First-principles data

Y3Zn8In (space group R3m) by r2SCAN meta-GGA => energy above hull 130 meV/atom, cohesive energy 2.52 eV/atom, states at Fermi level 0.51 per eV per atom, unenhanced Sommerfeld coefficient 14.5 mJ/(mol K²), density 6.74 g/cm³
Hf2Nb4C3 (space group No. 12) by PBEsol+DMFT => electronic heat capacity coefficient γ 7.731 mJ/(mol K²)
MgZrO3 (magnesium zirconium trioxide) (space group No. 148) by r2SCAN meta-GGA => vibrational entropy (50 K) 3.0 J/(mol K), vibrational entropy (100 K) 15.0 J/(mol K), vibrational entropy (200 K) 51.0 J/(mol K), vibrational entropy (298 K) 85.0 J/(mol K), vibrational entropy (600 K) 160.0 J/(mol K), vibrational entropy (1000 K) 220.5 J/(mol K)
ScCo2Cd (space group No. 12) by PBEsol+DMFT => electronic heat capacity coefficient γ 20.084 mJ/(mol K²)
MgGe2Br6 (space group No. 205) by r²SCAN, quasi-harmonic to first order, at constant pressure, with the electrons' part, if any => heat capacity at constant pressure at 300 K by r2SCAN 221.4 J/(mol K)
BaAl2S4 (barium aluminum sulfide) (space group No. 97) by DFT (PBEsol) => heat capacity at constant pressure at 300 K 154.07 J/(mol K), entropy at 298.15 K 201.25 J/(mol K), long-wavelength refractive index (mean over directions) 2.158, birefringence (extraordinary less ordinary index) 0.086
ZrPd2Ga (space group No. 225) by PBEsol+DMFT => electronic heat capacity coefficient γ 6.388 mJ/(mol K²)
La3Rh4Sn4 (space group No. 71) by r2SCAN meta-GGA => energy above hull 44 meV/atom, cohesive energy 5.07 eV/atom, states at Fermi level 0.42 per eV per atom, unenhanced Sommerfeld coefficient 10.9 mJ/(mol K²), density 8.79 g/cm³, formation energy with spin-orbit coupling -0.834 eV/atom
SrZnSn (space group No. 194) by r2SCAN meta-GGA => energy above hull 0.0 meV/atom, cohesive energy 2.80 eV/atom, states at Fermi level 0.13 per eV per atom, unenhanced Sommerfeld coefficient 0.90 mJ/(mol K²), density 5.33 g/cm³, formation energy with spin-orbit coupling -0.621 eV/atom
Ti2TaZn (space group No. 123), (110) surface, 9.1 Å film by PBEsol+DMFT => electronic heat capacity coefficient γ 14.496 mJ/(mol K²)
Co3PtCu (space group No. 160), at 2.5 GPa by PBEsol+DMFT => electronic heat capacity coefficient γ 94.50 mJ/(mol K²)
La2Mg2Sb2N (space group No. 139) by r2SCAN meta-GGA => energy above hull 34 meV/atom, cohesive energy 4.19 eV/atom, states at Fermi level 0.30 per eV per atom, unenhanced Sommerfeld coefficient 4.97 mJ/(mol K²), density 5.73 g/cm³, formation energy with spin-orbit coupling -1.172 eV/atom
SrInN (space group No. 129) by r2SCAN meta-GGA => energy above hull 32 meV/atom, cohesive energy 3.60 eV/atom, states at Fermi level 0.16 per eV per atom, unenhanced Sommerfeld coefficient 1.11 mJ/(mol K²), density 5.75 g/cm³
V5Mn4Rh (space group No. 123) by r2SCAN meta-GGA => energy above hull 35 meV/atom, cohesive energy 4.41 eV/atom, states at Fermi level 0.59 per eV per atom, unenhanced Sommerfeld coefficient 14.0 mJ/(mol K²), density 7.15 g/cm³
BaPd2SnSb (space group P21/m), (010) surface, 7.0 Å film by PBEsol+DMFT => electronic heat capacity coefficient γ 7.770 mJ/(mol K²)
ordered Zr0.25Ti0.25Hf0.5O2 (space group No. 71) by DFT (PBEsol) => lowest optical phonon at the zone centre (negative if imaginary) 55.46 cm⁻¹, mean linear thermal expansion coefficient at 300 K 4.255 10⁻⁶/K, mean Grüneisen parameter at 300 K 1.040, heat capacity at constant pressure at 300 K 57.84 J/(mol K), entropy at 298.15 K 58.62 J/(mol K)